Calculated properties

orthorhombic TiSnSb (space group #70)
functional: r2SCAN
V_zz(Sb): -20.9 ×10²¹ V/m²
Sb-site field-gradient asymmetry parameter: 0.71
abs(C_Q) for Sb: 275 MHz
highest ν_NQR(Sb): 76.4 MHz

tetragonal Hf2WGa2 (space group #127)
functional: r2SCAN
V_zz(Ga): -3.92 ×10²¹ V/m²
Ga-site field-gradient asymmetry parameter: 0.62
abs(C_Q) for Ga: 16.2 MHz
highest ν_NQR(Ga): 8.61 MHz

monoclinic AgSnSbTe3 (space group #11)
functional: r2SCAN+rVV10
V_zz(Ag): -2.77 ×10²¹ V/m²
Ag-site field-gradient asymmetry parameter: 0.39
V_zz(Sn): 6.31 ×10²¹ V/m²
Sn-site field-gradient asymmetry parameter: 0.23
V_zz(Sb): -1.72 ×10²¹ V/m²
Sb-site field-gradient asymmetry parameter: 0.17

NaAgCl5 (space group C2/c)
functional: r2SCAN+rVV10
V_zz(Na): 0.80 ×10²¹ V/m²
Na-site field-gradient asymmetry parameter: 0.33
abs(C_Q) for Na: 2.00 MHz
highest ν_NQR(Na): 1.02 MHz
V_zz(Ag): -4.15 ×10²¹ V/m²
Ag-site field-gradient asymmetry parameter: 0.66

orthorhombic Ba2ThS4 (space group #55)
functional: r2SCAN+rVV10
V_zz(Ba): -7.27 ×10²¹ V/m²
Ba-site field-gradient asymmetry parameter: 0.70
abs(C_Q) for Ba: 41.5 MHz
highest ν_NQR(Ba): 22.4 MHz
V_zz(Th): 27.1 ×10²¹ V/m²
Th-site field-gradient asymmetry parameter: 0.66

orthorhombic LaMg4Al2 (space group #65)
functional: r2SCAN
V_zz(La): 6.31 ×10²¹ V/m²
La-site field-gradient asymmetry parameter: 0.07
abs(C_Q) for La: 31.4 MHz
highest ν_NQR(La): 6.73 MHz
V_zz(Al): 0.24 ×10²¹ V/m²
Al-site field-gradient asymmetry parameter: 0.46

LaInAl (space group Pnma)
functional: r2SCAN
V_zz(La): 1.29 ×10²¹ V/m²
La-site field-gradient asymmetry parameter: 0.72
abs(C_Q) for La: 6.40 MHz
highest ν_NQR(La): 1.30 MHz
V_zz(In): 7.11 ×10²¹ V/m²
In-site field-gradient asymmetry parameter: 0.14

rhombohedral Pt2CuGa3 (space group #167)
functional: r2SCAN
V_zz(Cu): -9.54 ×10²¹ V/m²
Cu-site field-gradient asymmetry parameter: 0.00
abs(C_Q) for Cu: 50.7 MHz
highest ν_NQR(Cu): 25.4 MHz
V_zz(Ga): 7.48 ×10²¹ V/m²
Ga-site field-gradient asymmetry parameter: 0.04

triclinic C7H7NO3 (space group #2)
functional: r2SCAN+rVV10
V_zz(N): -3.26 ×10²¹ V/m²
N-site field-gradient asymmetry parameter: 0.71
abs(C_Q) for N: 1.61 MHz
highest ν_NQR(N): 1.49 MHz

orthorhombic YCuZn (space group #62)
functional: r2SCAN
V_zz(Y): 2.22 ×10²¹ V/m²
Y-site field-gradient asymmetry parameter: 0.38
V_zz(Cu): 4.38 ×10²¹ V/m²
Cu-site field-gradient asymmetry parameter: 0.25
abs(C_Q) for Cu: 23.3 MHz
highest ν_NQR(Cu): 11.8 MHz

GaSnBr3 (space group R3c)
functional: r2SCAN+rVV10
V_zz(Ga): -1.11 ×10²¹ V/m²
Ga-site field-gradient asymmetry parameter: 0.00
abs(C_Q) for Ga: 4.57 MHz
highest ν_NQR(Ga): 2.28 MHz
V_zz(Sn): -9.27 ×10²¹ V/m²
Sn-site field-gradient asymmetry parameter: 0.00

Tl4VSe4 (space group I-42m)
functional: r2SCAN+rVV10
V_zz(V): -1.95 ×10²¹ V/m²
V-site field-gradient asymmetry parameter: 0.00
abs(C_Q) for V: 2.45 MHz
highest ν_NQR(V): 0.524 MHz
V_zz(Se): -6.32 ×10²¹ V/m²
Se-site field-gradient asymmetry parameter: 0.34

orthorhombic TaPt5 (space group #65)
functional: r2SCAN
V_zz(Ta): -5.78 ×10²¹ V/m²
abs(C_Q) for Ta: 443 MHz
highest ν_NQR(Ta): 92.4 MHz

monoclinic AcBi3S6 (space group #11)
functional: r2SCAN+rVV10
V_zz(Ac): -12.6 ×10²¹ V/m²
Ac-site field-gradient asymmetry parameter: 0.27

hexagonal Y3Mg3Pt2Cu (space group #189)
functional: r2SCAN
V_zz(Y): 4.83 ×10²¹ V/m²
Y-site field-gradient asymmetry parameter: 0.47
V_zz(Mg): -0.33 ×10²¹ V/m²
Mg-site field-gradient asymmetry parameter: 0.37
abs(C_Q) for Mg: 1.59 MHz
highest ν_NQR(Mg): 0.464 MHz

monoclinic Cr4MnGa (space group #12)
functional: r2SCAN
V_zz(Mn): 1.69 ×10²¹ V/m²
Mn-site field-gradient asymmetry parameter: 0.14
abs(C_Q) for Mn: 13.5 MHz
highest ν_NQR(Mn): 4.03 MHz
V_zz(Ga): -0.69 ×10²¹ V/m²
Ga-site field-gradient asymmetry parameter: 0.83

monoclinic C28H18Br4CuF2N2O2 (space group #5)
functional: r2SCAN+rVV10
V_zz(N): -4.78 ×10²¹ V/m²
N-site field-gradient asymmetry parameter: 0.33
abs(C_Q) for N: 2.36 MHz
highest ν_NQR(N): 1.97 MHz
V_zz(Cu): 8.03 ×10²¹ V/m²
Cu-site field-gradient asymmetry parameter: 0.81

hexagonal BTe3O3F15 (space group #176)
functional: r2SCAN+rVV10
V_zz(O): 13.1 ×10²¹ V/m²
O-site field-gradient asymmetry parameter: 0.19
abs(C_Q) for O: 8.11 MHz
highest ν_NQR(O): 2.42 MHz

rhombohedral rubidium uranyl trinitrate (space group #167)
functional: r2SCAN
V_zz(Rb): -4.08 ×10²¹ V/m²
Rb-site field-gradient asymmetry parameter: 0.00
abs(C_Q) for Rb: 13.2 MHz
highest ν_NQR(Rb): 6.58 MHz
V_zz(U): 106 ×10²¹ V/m²
U-site field-gradient asymmetry parameter: 0.00

monoclinic Cs2K4Fe2O5 (space group #12)
functional: r2SCAN+U
V_zz(Cs): 9.93 ×10²¹ V/m²
Cs-site field-gradient asymmetry parameter: 0.71
abs(C_Q) for Cs: 0.824 MHz
highest ν_NQR(Cs): 0.167 MHz
V_zz(Fe): 6.69 ×10²¹ V/m²
Fe-site field-gradient asymmetry parameter: 0.97

Y3Ga5SiO14 (space group P3)
functional: r2SCAN
V_zz(Y): -9.42 ×10²¹ V/m²
Y-site field-gradient asymmetry parameter: 0.83
V_zz(Si): -2.35 ×10²¹ V/m²
Si-site field-gradient asymmetry parameter: 0.00

RbPb2NpI8 (space group P2/m)
functional: r2SCAN+U
V_zz(Rb): -0.89 ×10²¹ V/m²
Rb-site field-gradient asymmetry parameter: 0.53
abs(C_Q) for Rb: 2.87 MHz
highest ν_NQR(Rb): 1.50 MHz
V_zz(Pb): -6.51 ×10²¹ V/m²
Pb-site field-gradient asymmetry parameter: 0.48

FeOF (space group I41/a)
functional: r2SCAN+U
V_zz(F): -8.13 ×10²¹ V/m²
F-site field-gradient asymmetry parameter: 0.30

triclinic C2H14CuF8N2O4V2 (space group #2)
functional: r2SCAN+U+rVV10
V_zz(C): 3.71 ×10²¹ V/m²
C-site field-gradient asymmetry parameter: 0.37

monoclinic MgV2(PO4)2 (space group #15)
functional: r2SCAN+U
V_zz(Mg): 1.07 ×10²¹ V/m²
Mg-site field-gradient asymmetry parameter: 0.51
abs(C_Q) for Mg: 5.14 MHz
highest ν_NQR(Mg): 1.47 MHz

tetragonal CrPd4PtP (space group #123)
functional: r2SCAN
V_zz(Cr): -1.13 ×10²¹ V/m²
Cr-site field-gradient asymmetry parameter: 0.00
abs(C_Q) for Cr: 4.10 MHz
highest ν_NQR(Cr): 2.05 MHz
V_zz(P): 1.28 ×10²¹ V/m²
P-site field-gradient asymmetry parameter: 0.00

monoclinic CsPbBeCl5 (space group #15)
functional: r2SCAN+rVV10
V_zz(Cs): -8.94 ×10²¹ V/m²
Cs-site field-gradient asymmetry parameter: 0.75
abs(C_Q) for Cs: 0.741 MHz
highest ν_NQR(Cs): 0.149 MHz
V_zz(Pb): -27.0 ×10²¹ V/m²
Pb-site field-gradient asymmetry parameter: 0.42

Ti2PtCuGa2 (space group P-6m2)
functional: r2SCAN
V_zz(Ti): -5.46 ×10²¹ V/m²
Ti-site field-gradient asymmetry parameter: 0.00
abs(C_Q) for Ti: 32.6 MHz
highest ν_NQR(Ti): 6.99 MHz
V_zz(Cu): 2.88 ×10²¹ V/m²
Cu-site field-gradient asymmetry parameter: 0.00

Ba2CdReO6 (space group Fm-3m)
functional: r2SCAN
V_zz(O): 4.16 ×10²¹ V/m²
O-site field-gradient asymmetry parameter: 0.57
abs(C_Q) for O: 2.57 MHz
highest ν_NQR(O): 0.732 MHz

hexagonal InTa3Se6 (space group #193)
functional: r2SCAN+rVV10
V_zz(In): -3.69 ×10²¹ V/m²
In-site field-gradient asymmetry parameter: 0.00
abs(C_Q) for In: 68.9 MHz
highest ν_NQR(In): 11.5 MHz
V_zz(Se): -3.41 ×10²¹ V/m²
Se-site field-gradient asymmetry parameter: 0.93

monoclinic NiMn4O8 (space group #12)
functional: r2SCAN+U
V_zz(Ni): 2.45 ×10²¹ V/m²
Ni-site field-gradient asymmetry parameter: 0.47
abs(C_Q) for Ni: 9.58 MHz
highest ν_NQR(Ni): 4.96 MHz

cubic MoFe4Ru (space group #216)
functional: r2SCAN
V_zz(Mo): 0.00 ×10²¹ V/m²
V_zz(Fe): -4.68 ×10²¹ V/m²
Fe-site field-gradient asymmetry parameter: 0.00
V_zz(Ru): 0.00 ×10²¹ V/m²